Computed values

* Cu2TeBr6 (space group R-3): r2SCAN+rVV10 shear modulus 9.2 GPa, Young's modulus 23.9 GPa, Poisson ratio 0.30, density 4.89 g/cm³, hydrostatic bulk modulus 18.5 GPa, universal anisotropy index 1.1
* ZrTa2B4 (space group No. 71): r2SCAN (remark: metallic, and in good metals electrons carry most of the heat) bulk over shear modulus 1.21, longitudinal sound speed 7.32 km/s, transverse sound speed 4.59 km/s, mean sound speed 5.05 km/s, Debye temperature 681 K, minimum lattice thermal conductivity 1.9 W/(m K)
* YAlN2 (space group No. 156), (10-10) in-plane biaxial strain of -0.5%: PBEsol lowest optical phonon at the zone centre (negative if imaginary) 170.4 cm⁻¹, mean lattice thermal conductivity at 300 K 22.70 W/(m K), lattice thermal conductivity across the c axis at 300 K 24.44 W/(m K), lattice thermal conductivity along the c axis at 300 K 19.22 W/(m K), mean lattice thermal conductivity at 300 K with a single isotope of each element 22.71 W/(m K)
* Pr2Zn17 (space group No. 194): r2SCAN nearest neighbours (Zn–Zn) 2.55 Å, nearest neighbours (Pr–Zn) 3.09 Å